cubic nickel gallium germanide NiGaGe (space group F4̄3m, cubic) was studied in DFT (r2SCAN), where its plasma frequency equals 7.46 eV, its rms Fermi velocity equals 9.78 ×10⁵ m/s and its resistivity times mean free path equals 8.98 ×10⁻¹⁶ Ω m².